DFT results

formula, symmetry, theory, remark, Pugh ratio (K/G), P-wave velocity VP [km s⁻¹], speed of sound (transverse waves) [km s⁻¹], average sound velocity [km s⁻¹], Debye temperature [K], lower limit of lattice thermal conductivity [W m-1 K-1]
yttrium copper scandium telluride (YCu2ScTe4), P2/m, r²SCAN+rVV10, -, 1.95, 3.75, 2.07, 2.31, 230, 0.49
VSbSe3, Pnma, r²SCAN+rVV10, -, 1.56, 3.39, 1.99, 2.21, 229, 0.50
Ag-Au-Ga compound Ag2AuGa, P4/mmm, r²SCAN, "metallic, and in good metals electrons carry most of the heat", 5.95, 3.34, 1.24, 1.41, 163, 0.49
Y6In2ON, Fm-3m, r²SCAN, "metallic, and in good metals electrons carry most of the heat", 1.42, 5.37, 3.23, 3.58, 380, 0.84
Sr-Au-Al compound Sr2AuAl7, P4mm, r²SCAN, "metallic, and in good metals electrons carry most of the heat", 1.65, 5.28, 3.06, 3.40, 363, 0.82
molybdenum nickel phosphide (Mo2NiP), C2/m, r²SCAN, "metallic, and in good metals electrons carry most of the heat", 2.64, 6.66, 3.34, 3.75, 474, 1.3
barium erbium ruthenium oxide (Ba2ErRuO6), Fm-3m, r²SCAN, -, 1.72, 6.09, 3.48, 3.87, 474, 1.2
RhIr2Pt2, C2/m, r²SCAN, "metallic, and in good metals electrons carry most of the heat", 2.03, 5.11, 2.78, 3.10, 379, 1.0
barium ruthenium rhodium arsenide (BaRuRhAs2), I-4m2, r²SCAN, "metallic, and in good metals electrons carry most of the heat", 1.92, 4.41, 2.44, 2.72, 291, 0.67
Mn-Fe-Ru-Ga compound MnFeRuGa, Cm, r²SCAN, "metallic, and in good metals electrons carry most of the heat", 2.77, 5.21, 2.57, 2.89, 364, 1.0
Mg4Ir2SnGe, P-6m2, r²SCAN, "metallic, and in good metals electrons carry most of the heat", 1.95, 4.85, 2.68, 2.98, 337, 0.82
V2O3(SeO4)2, C2/c, r²SCAN, -, 1.35, 4.43, 2.70, 2.98, 377, 0.99